crystal	space group	system	functional	result
chalcopyrite CdGeP2	I-42d	-	HSE06	magnetic moment 0.00 μ_B/atom
MgRh3	I4/mmm	-	r2SCAN	computed bandgap energy 0.00 eV
Sc3Tc	Fm-3m	-	r2SCAN	heat of formation -0.01 eV/atom
GdLuO3	Pnma	-	r2SCAN	heat of formation -3.75 eV/atom
Ti2FeCo6Ge3	Immm	-	r2SCAN	largest local moment 3.09 μB; magnetisation μ_0M 0.81 T; abs(P(E_F)) 100 %; energy advantage of parallel spin alignment over the best alternative arrangement 31 meV per magnetic atom
Cs2CuScI6	Fm-3m	-	r2SCAN	high-frequency dielectric constant ε_∞ (r2SCAN) 5.02
Tl2AsF5	Fmm2	-	r2SCAN, static, by perturbation theory	powder d_eff in the static limit 2.05 pm/V; largest static nonlinear optical coefficient d for parallel polarisations 3.38 pm/V
Ba3Sm4O9	R3	-	r2SCAN	average volume per atom 18.3 Å3/atom
Hg in a 800 nm thick Ga21In15N36 layer doped to 4 × 10¹⁷ cm⁻³	-	-	VASP (PBE+U)	log10(τ_SRH) -5.79 s; open-circuit photovoltage 1.49 V
Y5Pt4	P4_12_12	-	r2SCAN	heat of formation -1.22 eV/atom
PbMgSe2	Pmmn	-	rev-vdW-DF2	magnetic moment 0.00 μ_B/atom
4H-ZnS	-	started as P63mc	PBEsol	minimum optical phonon frequency ω_min at the Γ point (imaginary modes negative) 56.81 cm^-1